Simulation summary

R-3m CaCN2 (01-12) deposited on Fm-3m LiF (100) was studied in r²SCAN+rVV10, where its work of separation W_sep equals 0.566 J/m2, its d_min (film–substrate) equals 2.19 Å and its interfacial dipole shift equals 0.231 eV.

Within r²SCAN+rVV10, R-3m Sb(0001) on Fm-3m BaF2(111) (remark: this method failed a lab check: work of separation) is found to have a work of separation W_sep of 0.327 J/m2.

I41/amd Zr9S2 (001) deposited on Fm-3m YSb (100) was studied in r²SCAN+rVV10, where its work of separation W_sep equals 1.96 J/m2, its d_min (film–substrate) equals 2.90 Å and its contact potential difference (CPD) equals -0.425 eV.

orthorhombic perovskite-type YAlO3 (100) covered by Au (001) was studied in r²SCAN+rVV10 (remark: this method failed a lab check: a work of adhesion's change between two substrates), where its work of separation W_sep equals 1.01 J/m2, its interfacial work of adhesion (bounded above by 2γ of the metal) equals 1.01 J/m2 and its wetting angle θ equals 106 °.

Within r²SCAN+rVV10, 4H SiC (0001)A deposited on Pnnm InS (101) is found to have a work of separation W_sep of 2.77 J/m2, a d_min (film–substrate) of 2.15 Å and an interfacial dipole shift of -0.370 eV.

Within r²SCAN+rVV10, TiO2 (100) (rutile type) covered by Cr (110) (remark: this method failed a lab check: a work of adhesion's change between two substrates) is found to have a work of separation W_sep of 1.84 J/m2, an interfacial work of adhesion (bounded above by 2γ of the metal) of 1.84 J/m2 and a wetting angle θ of 114 °.

Within r²SCAN+rVV10, I4/mmm Hf3Te2 (001) deposited on Fd-3m La2Zr2O7 (110) (remark: this method failed a lab check: work of separation) is found to have a work of separation W_sep of 0.29 J/m2.

P4/nmm SrTiN2 (001) deposited on P213 ZrOS (100) was studied in r²SCAN+rVV10, where its work of separation W_sep equals 2.17 J/m2, its d_min (film–substrate) equals 2.07 Å and its interfacial dipole shift equals -1.58 eV.

Pbam PbZrO3 (001) deposited on C2/m Sb2AsS2 (20-1) was studied in r²SCAN+rVV10, where its work of separation W_sep equals 0.58 J/m2, its d_min (film–substrate) equals 2.07 Å and its interfacial dipole shift equals -0.66 eV.

Within r²SCAN+rVV10, P-4m2 InGaSb2(100) [zincblende (110)] on R3m BaTiO3(11-20) is found to have a work of separation W_sep of 0.605 J/m2, a d_min (film–substrate) of 1.87 Å and an interfacial dipole shift of 0.689 eV.

In(101) on Co-ended CoSi(111) (FeSi structure) was studied in r²SCAN+rVV10, where its work of separation W_sep equals 1.90 J/m2, its interfacial work of adhesion (bounded above by 2γ of the metal) equals 1.03 J/m2, its wetting angle θ equals 0 ° and its interfacial separation equals 1.60 Å.

P63/mmc MoS2(0001) on Pm-3m K3OI(100) was studied in r²SCAN+rVV10, where its work of separation W_sep equals 0.489 J/m2, its d_min (film–substrate) equals 3.21 Å and its interfacial dipole shift equals 2.00 eV.

Pbcn W2C(010) on R-3m Bi(0001) was studied in r²SCAN+rVV10, where its work of separation W_sep equals 1.97 J/m2, its d_min (film–substrate) equals 2.53 Å and its contact potential difference (CPD) equals 0.826 eV.